## NdZn(100) on Bi$_{2}$S$_{3}$(100)
r²SCAN+rVV10 with HSE06 band edges results
remark: this method failed a lab check: a barrier's change between two metals on one substrate; 4f levels left out
electron barrier: -0.337 eV
hole barrier: 1.96 eV

## MnSi$_{2}$ [P6$_{2}$22]
HSE results
formation energy: 0.22 eV/atom

## wurtzite GaN [P6$_{3}$mc], pair made of a substitutional Mg impurity at the Ga site and a substitutional C impurity at the Ga site
r²SCAN results
lowest energy found relative to the nearest pair (charge 0, 4.5 Å apart): 0.37 eV

## Dy$_{2}$GeI$_{2}$ [R$\bar{3}$m]
HSE06+D3 results
remark: 4f levels left out
computed band gap: 0.38 eV

## Ta$_{2}$W$_{5}$ [R$\bar{3}$m]
r²SCAN results
resistivity at 300 K: 4.8 μΩ cm

## SiTe3 [Pnma], (010) surface, ending in Te over SiTe
r²SCAN+rVV10 results
surface energy: 0.31 J/m2

## ScSiTe$_{3}$ [P$\bar{3}$1m], substitutional Sb impurity at the Te site
r²SCAN+rVV10 with HSE06 band edges results
zero phonon line (hole capture at charge -1): 0.65 eV
relaxation energy (hole capture at charge -1): 0.15 eV
mean phonon energy (hole capture at charge -1): 25 meV
lower bound on the Huang Rhys factor (hole capture at charge -1): 5.9
classical barrier to nonradiative capture (hole capture at charge -1): 0.43 eV
emission peak if radiative (hole capture at charge -1): 0.50 eV

## BiMnFeAmO$_{6}$ [P2$_{1}$]
r²SCAN+U shifted to the HSE06 gap results
refractive index at long wavelengths: 2.60
electronic permittivity: 6.74
refractive index at 589 nm: 2.96
birefringence at long wavelengths: 0.018
birefringence at 589 nm: 0.136
onset of direct absorption at 1 per μm: 2.17 eV

## orthorhombic Ba2MnScTe5 [Cmc2_1], calculated at 300 K
r²SCAN+rVV10 results
cubic forces at classical thermal displacements percent of harmonic: 24
four phonon percent of heat carrying phonons scattering: 11
tunnelling percent of conductivity: 13

## SrCa$_{2}$PbTe$_{3}$Se [Pm]
PET-MAD-S 1.6 (machine-learned potential) results
volume: 32.8 Å³/atom

## AmB$_{4}$O$_{8}$ [C2/c]
r²SCAN shifted to the HSE06 gap results
refractive index at 589 nm (nearly perpendicular to the bc plane): 2.29
refractive index at 589 nm (along b): 2.47
refractive index at 589 nm (at 8° from c): 3.13

## KCdBSe3 [Cc], (010) surface
r²SCAN+rVV10 results
remark: perhaps lowered by a distortion
surface energy: 0.38 J/m2